{"compound": "AgBiTe2", "space_group": "R3m", "method": "PBEsol", "unit cell volume (hexagonal axes, Z = 3) [Å³]": 430.0}
{"compound": "HgCd3S2Te2", "space_group": "P3m1", "method": "PBEsol", "volume of the unit cell (8 atoms) [Å³]": 234.7}
{"compound": "Tl3FeCl5", "space_group": "I4/mcm", "method": "PBE", "volume of the conventional unit cell (36 atoms) [Å³]": 1092}
{"compound": "Cu4InSn2Sb", "space_group": "Pmm2", "method": "HSE06", "unit cell volume (8 atoms) [Å³]": 149.3}
{"compound": "HgZn3Te4", "space_group": "Cm", "method": "Stillinger-Weber (force field)", "unit cell volume [Å³]": 473.9, "number of atoms in the cell": 16}
{"compound": "HfNbTiN3", "space_group": "Imm2", "method": "SevenNet-0 (machine-learned potential)", "cell volume V (Z = 2) [Å³]": 130.3}
{"compound": "Mo3WS5Se3", "space_group": "P3m1", "method": "optB88-vdW", "volume of the conventional unit cell (12 atoms) [Å³]": 235.2}
{"compound": "Ba2Ag4Sn3As", "space_group": "P-4m2", "method": "GAM", "cell volume V (10 atoms) [Å³]": 289.5}
{"compound": "In4P2AsSb", "space_group": "P-4m2", "method": "LDA", "volume of the conventional unit cell [Å³]": 219.2, "number of atoms in the cell": 8}
{"compound": "Au2Cd", "space_group": "Immm", "method": "PBEsol", "unit cell volume [Å³]": 106.4, "number of atoms in the cell": 6}
{"compound": "BaCaPd2Al4", "space_group": "Amm2", "method": "rVV10", "unit-cell volume [Å³]": 365.2, "number of formula units Z": 2}
{"compound": "CaMgIn", "space_group": "Pnma", "method": "PBEsol", "conventional cell volume [Å³]": 321.5, "number of formula units Z": 4, "volume per atom [Å³]": 26.79}
{"compound": "AlGaTe5", "space_group": "I-4", "method": "PET-OMAD-S (machine-learned potential)", "unit cell volume [Å³]": 422.8, "number of formula units Z": 2, "volume per atom [Å³]": 30.20}
{"compound": "CsCo2Se2", "space_group": "I4/mmm", "method": "PBEsol", "cell volume (Z = 2) [Å³]": 208.9}
{"compound": "yuanjiangite (AuSn)", "method": "WC", "unit cell volume (4 atoms) [Å³]": 90.43}
{"compound": "K2MnH6", "space_group": "Fm-3m", "method": "HSE06", "volume of the unit cell [Å³]": 551.1, "number of formula units Z": 4}
{"compound": "BiRuO4", "space_group": "P-1", "method": "HSE06", "unit cell volume (24 atoms) [Å³]": 353.8}
{"compound": "SnO2", "space_group": "P6_222", "method": "PBE", "conventional cell volume (9 atoms) [Å³]": 209.5}
{"compound": "V7Ga", "space_group": "I4/mmm", "method": "r2SCAN", "unit-cell volume [Å³]": 218.7, "number of atoms in the cell": 16, "volume per atom [Å³]": 13.67}
{"compound": "TiNb2Sn", "space_group": "P4_2/mmc", "method": "r2SCAN", "cell volume [Å³]": 147.8, "number of formula units Z": 2}
{"compound": "CsMnBr3", "space_group": "P63/mmc", "method": "B3LYP", "volume of the unit cell (10 atoms) [Å³]": 371.1}
{"compound": "Ca2Sc2O5", "space_group": "C2/m", "method": "r2SCAN", "unit cell volume (Z = 4) [Å³]": 443.9}
{"compound": "Ni2PtPd", "space_group": "P4/mmm", "method": "SevenNet-0 (machine-learned potential)", "cell volume (Z = 1) [Å³]": 53.45}
{"compound": "AgAu", "space_group": "P4/nmm", "method": "AM05", "volume of the unit cell (4 atoms) [Å³]": 66.98}